First-principles data

DFT (r2SCAN) gives Pt12CuIn3 (space group P4/mmm) an In 5p electron count per atom (filled states) of 2.1 and a DOS-weighted average of E − EF over occupied In 5p states of -4.77 eV.
DFT (r2SCAN) gives MoCrNiIr (space group Pmmm) a volume per atom of 13.1 Å³ per atom.
DFT (r2SCAN) predicts that RhTaO4 (space group I41md) has a magnetic moment per atom of 0.00 μ_B/atom.
r2SCAN+U predicts that Na3Ca2UO6 (space group C2/m) has a density of states effective mass for electrons of 11 m₀, a NC (300 K) of 9.2e+20 per cm³, a CB1–CB2 separation within the CBM spin channel of 0.00 eV, an exchange splitting between the conduction band minima of the two spin channels of 0.09 eV, an effective hole mass for density of states calculations of 27 m₀ and an effective density of states in the valence band at 300 K of 3.6e+21 per cm³.
DFT (r2SCAN) predicts that La2NiZn (space group P21/m) has a spectral reflectance R(λ) at 450 nm of 52 %, a spectral reflectance R(λ) at 550 nm of 56 %, a spectral reflectance R(λ) at 633 nm of 56 % and a spectral reflectance R(λ) at 650 nm of 58 %.
DFT (r2SCAN) gives Cs2Cu3PdF12 (space group R-3m) an electron effective mass m* of 3.30 m₀.
PBEsol+DMFT predicts that VAu (space group P4/mmm) has a max. long-lived d moment (PM state) of 1.159 μB, a largest instantaneous d-shell magnetic moment of 2.276 μB and a quasi-particle mass in units of the bare band mass of 2.135.
r2SCAN+rVV10 predicts that amorphous In74Si18Sn8 oxide (remark: a learned potential made the glass) has a harmonic heat capacity at 100 K of 0.173 J/(g K), a harmonic heat capacity at 150 K of 0.251 J/(g K), a harmonic heat capacity at 200 K of 0.312 J/(g K), a harmonic heat capacity at 250 K of 0.357 J/(g K), a harmonic heat capacity at 300 K of 0.391 J/(g K) and a harmonic heat capacity at 400 K of 0.436 J/(g K).
r2SCAN+rVV10 predicts that Cr(100) grown on Ni3Se2(10-11) has an ideal work of separation (W_sep) of 2.42 J m-2, a shortest interatomic distance across the interface of 2.45 Å and a contact potential difference of -0.79 eV.
DFT (r2SCAN) gives PdGaAl2 (space group P21/m) (remark: metallic, and in good metals electrons carry most of the heat) a K/G of 2.79, a compressional wave velocity of 4.94 km/s, a transverse acoustic velocity of 2.44 km/s, an average sound velocity of 2.74 km/s, a Debye temperature TD of 323 K and a lower limit of lattice thermal conductivity of 0.86 W/(m K).
r2SCAN+U predicts that Y5Co2O12 (space group P1) has an elastic constant C44 of 78.4 GPa, an elastic constant C55 of 64.1 GPa, an elastic constant C66 of 78.5 GPa, an elastic constant C14 of 3.2 GPa, an elastic constant C15 of 0.3 GPa and an elastic constant C16 of -0.1 GPa.
r2SCAN with HSE06 band edges gives Sr on Ag's site in epsilon-Ag2V4O11 (space group C2/m) (in equilibrium with the phases into which the crystal would decompose) an energy of formation for net charge +1 with the electron chemical potential at the VBM of -0.88 eV and an energy of formation for net charge 0 with the electron chemical potential at the VBM of 0.99 eV.
DFT-PBEsol gives Cs2Al2SeS3 (space group Pm) a calculated band gap of 3.15 eV.
r2SCAN+rVV10 gives CuGeAsSe (space group R3m) a magnetic moment per atom of 0.00 μ_B/atom.
DFT (r2SCAN) predicts that Hf2CoCu3Al2 (space group P3m1) has a magnetic moment per atom of 0.00 μ_B/atom.
r2SCAN+U gives MnVF5 (space group C2/c) a root-mean-square displacement of fluorine atoms along a at 298 K of 0.138 Å, a √⟨u_b²⟩ of F at 298 K of 0.134 Å and an rms thermal displacement of F atoms parallel to c at 298 K of 0.148 Å.